Computed values

* SrB2S4 in Cccm: r2SCAN phonon free energy at 50 K 64 meV per atom, phonon free energy at 100 K 62 meV per atom, phonon free energy at 200 K 51 meV per atom, phonon free energy at 298 K 32 meV per atom, phonon free energy at 600 K -61 meV per atom, phonon free energy at 1000 K -240 meV per atom
* silver aluminium diselenide (AgAlSe2) in P-4m2: r²SCAN+rVV10 phonon free energy at 50 K 30 meV per atom, phonon free energy at 100 K 24 meV per atom, phonon free energy at 200 K 0.0 meV per atom, phonon free energy at 298 K -34 meV per atom, phonon free energy at 600 K -182 meV per atom, phonon free energy at 1000 K -437 meV per atom
* yttrium pentaphosphide (YP5) in P2_1/m: r2SCAN phonon free energy at 50 K 51 meV per atom, phonon free energy at 100 K 49 meV per atom, phonon free energy at 200 K 38 meV per atom, phonon free energy at 298 K 17 meV per atom, phonon free energy at 600 K -84 meV per atom, phonon free energy at 1000 K -276 meV per atom
* BaIrIn2 in Cmcm: r2SCAN phonon free energy at 50 K 17 meV per atom, phonon free energy at 100 K 9 meV per atom, phonon free energy at 200 K -21 meV per atom, phonon free energy at 298 K -64 meV per atom, phonon free energy at 600 K -238 meV per atom, phonon free energy at 1000 K -529 meV per atom
* zinc succinate (ZnH4C4O4) in C2/c: r2SCAN phonon free energy at 50 K 179 meV per atom, phonon free energy at 100 K 177 meV per atom, phonon free energy at 200 K 170 meV per atom, phonon free energy at 298 K 158 meV per atom, phonon free energy at 600 K 101 meV per atom, phonon free energy at 1000 K -15 meV per atom
* Ba2Mn(PO4)2 in P2_1/c: r²SCAN+U phonon free energy at 50 K 77 meV per atom, phonon free energy at 100 K 75 meV per atom, phonon free energy at 200 K 62 meV per atom, phonon free energy at 298 K 43 meV per atom, phonon free energy at 600 K -50 meV per atom, phonon free energy at 1000 K -227 meV per atom
* AuV2S4 in Imm2: r2SCAN phonon free energy at 50 K 48 meV per atom, phonon free energy at 100 K 46 meV per atom, phonon free energy at 200 K 33 meV per atom, phonon free energy at 298 K 11 meV per atom, phonon free energy at 600 K -95 meV per atom, phonon free energy at 1000 K -294 meV per atom
* Rb2Pb3I8 in C2/m: r²SCAN+rVV10 phonon free energy at 50 K 7 meV per atom, phonon free energy at 100 K -6 meV per atom, phonon free energy at 200 K -50 meV per atom, phonon free energy at 298 K -105 meV per atom, phonon free energy at 600 K -321 meV per atom, phonon free energy at 1000 K -668 meV per atom